Computed values

At the r2SCAN with HSE06 band edges level, a Cr substitutional on Zn (CrZn) in Zn2TeS (space group Cm, #8) (Wyckoff position 2a (0, 0, 0)) shows a PL FWHM (300 K, hole capture, initial charge -1) of 0.26 eV.

At the r2SCAN+rVV10 with HSE06 band edges level, a S substitutional on Cl (SCl) in actinium chloride (space group P63/m, #176) shows a PL FWHM (300 K, electron capture, initial charge 0) of 0.54 eV.

According to r2SCAN with HSE06 band edges, an In-on-Mo antisite defect (InMo) in LiInMo3O8 (space group P3m1, #156) (remark: further charges may be stable) has a PL FWHM (300 K, hole capture, initial charge -1) of 0.51 eV.

At the r2SCAN with HSE06 band edges level, interstitial Zr (Zr_i) in Zr3O3N2 (space group Cm, #8) (remark: further charges may be stable) shows a PL FWHM (300 K, hole capture, initial charge +3) of 0.53 eV.

According to r2SCAN with HSE06 band edges, a N substitutional on O (NO) in clinopyroxene CaZnGe2O6 (space group C2/c, #15) (site (0.14, 0.03, 0.02), multiplicity 8, Wyckoff letter f) has a PL FWHM (300 K, electron capture, initial charge 0) of 0.72 eV.

According to r2SCAN with HSE06 band edges, a C substitutional on O (CO) in wurtzite beryllium oxide has a PL FWHM (300 K, hole capture, initial charge -2) of 0.95 eV.

At the r2SCAN+rVV10 with HSE06 band edges level, a Mg substitutional on Sc (MgSc) in ScInS3 (space group Cmc21, #36) shows a PL FWHM (300 K, electron capture, initial charge 0) of 0.38 eV.

According to r2SCAN with HSE06 band edges, an Al substitutional on Si (AlSi) in BaSi2O2N2 (space group Pbcn, #60) (remark: further charges may be stable) has a PL FWHM (300 K, electron capture, initial charge 0) of 0.76 eV.

At the r2SCAN+rVV10 with HSE06 band edges level, interstitial Ti in zinc-blende CdTe (space group F-43m) (remark: further charges may be stable) shows a PL FWHM (300 K, hole capture, initial charge +1) of 0.24 eV.

According to r2SCAN with HSE06 band edges, the O vacancy (VO) in MgScGaO4 (space group Imma, #74) (Wyckoff site 8h, x = 0, y = 0.01, z = 0.25) (remark: further charges may be stable) has a PL FWHM (300 K, hole capture, initial charge +1) of 0.77 eV.

According to r2SCAN with HSE06 band edges, P vacancy in Cd2SnGeP4 (space group I-4) has a PL FWHM (300 K, electron capture, initial charge +1) of 0.28 eV.

According to DD-RSH-CAM, a Ca substitutional on Si (CaSi) in α-silicon nitride (direct coordinates 0.08 0.51 0, Wyckoff symbol 6c) (remark: further charges may be stable) has a PL FWHM (300 K, electron capture, initial charge -1) of 0.74 eV.

At the r2SCAN+rVV10 with HSE06 band edges level, interstitial Te (Te_i) in MgCdTe2 (space group P-4m2, #115) shows a PL FWHM (300 K, electron capture, initial charge +1) of 0.28 eV.

According to r2SCAN with HSE06 band edges, an Al-on-Te antisite defect (AlTe) in ScAlTeO6 (space group P-31c, #163) (remark: further charges may be stable) has a PL FWHM (300 K, electron capture, initial charge -2) of 0.75 eV.

According to r2SCAN with HSE06 band edges, a H interstitial defect (H_i) in Li4WO5 (space group P-1, #2) (remark: further charges may be stable) has a PL FWHM (300 K, hole capture, initial charge 0) of 0.76 eV.

According to r2SCAN with HSE06 band edges, the Si vacancy (VSi) in Zn2Si2SbAs3 (space group C2, #5) (remark: further charges may be stable) has a PL FWHM (300 K, hole capture, initial charge -2) of 0.22 eV.

According to r2SCAN with HSE06 band edges, N on O's site in Cd2(SO4)(OH)2 (space group C2/c) (site 8f at 0.11 0.42 0.41) has a PL FWHM (300 K, hole capture, initial charge -1) of 0.67 eV.

According to r2SCAN with HSE06 band edges, a Fe substitutional on Hf (FeHf) in Hf2ON2 (space group P1, #1) (Wyckoff position 1a (0.04, 0.25, 0.78)) (remark: further charges may be stable) has a PL FWHM (300 K, hole capture, initial charge -2) of 0.52 eV.

According to r2SCAN with HSE06 band edges, Ca on Zr's site in CaZrSi2O7 (space group C2) has a PL FWHM (300 K, electron capture, initial charge -1) of 0.80 eV.

At the r2SCAN with HSE06 band edges level, a Li substitutional on Mg (LiMg) in Mg2Ge3O8 (space group C2/m, #12) (remark: further charges may be stable) shows a PL FWHM (300 K, electron capture, initial charge 0) of 0.74 eV.

According to r2SCAN+rVV10 with HSE06 band edges, a F substitutional on Se (FSe) in CdZnSe2 (space group I-42d, #122) has a PL FWHM (300 K, hole capture, initial charge -1) of 0.39 eV.

According to r2SCAN with HSE06 band edges, B on Sn's site in SrCaSn (space group Pnma) has a PL FWHM (300 K, hole capture, initial charge -1) of 0.22 eV.

According to r2SCAN with HSE06 band edges, an As substitutional on O (AsO) in ferroelectric orthorhombic zirconium dioxide (Wyckoff position 4a (0.13, 0.43, 0.36)) (remark: further charges may be stable) has a PL FWHM (300 K, hole capture, initial charge -1) of 0.57 eV.

According to r2SCAN with HSE06 band edges, interstitial Sr (Sr_i) in tristrontium tungstate (space group R-3, #148) (remark: further charges may be stable) has a PL FWHM (300 K, hole capture, initial charge +1) of 0.69 eV.